First-principles data

At the DD-RSH-CAM with spin-orbit coupling level, SiBr2Cl2 (P2_1/c) shows a computed excess of the smallest direct bandgap over the fundamental bandgap at the DD-RSH-CAM level of 0.00 eV. At the DD-RSH-CAM with spin-orbit coupling level, Mg2CdSe3 (Cmc21) shows a computed excess of the smallest direct bandgap over the fundamental bandgap at the DD-RSH-CAM level of 0.00 eV. According to DD-RSH-CAM with spin-orbit coupling, ordered Ge0.75Si0.25O2 (Immm) has a computed excess of the smallest direct bandgap over the fundamental bandgap at the DD-RSH-CAM level of 0.00 eV. According to DD-RSH-CAM with spin-orbit coupling, chalcopyrite ZnSiSb2 has a computed excess of the smallest direct bandgap over the fundamental bandgap at the DD-RSH-CAM level of 0.29 eV.